First-principles data

When K2ZnGeTe4 (space group I-42m) is calculated with r2SCAN+rVV10, the shortest Ge–Te distance is 2.61 Å, the shortest Zn–Te distance is 2.69 Å and the nearest-neighbour spacing d(K–K) is 3.47 Å. When Sr2GeAsP (space group P21/m) is calculated with r2SCAN+rVV10, the shortest Ge–As distance is 2.42 Å, the shortest Ge–P distance is 2.44 Å, the shortest Sr–P distance is 3.09 Å and the shortest Sr–Ge distance is 3.14 Å. When monoclinic Cs2UW3O12 (space group P2/m) is calculated with r2SCAN+U, the shortest W–O distance is 1.85 Å, the shortest U–O distance is 2.14 Å and the shortest Cs–O distance is 3.27 Å. When triclinic Li4Fe2WTeO12 (space group P1) is calculated with r2SCAN+U, the shortest Fe–O distance is 1.79 Å, the shortest W–O distance is 1.83 Å, the shortest Te–O distance is 1.87 Å and the shortest Li–O distance is 1.94 Å.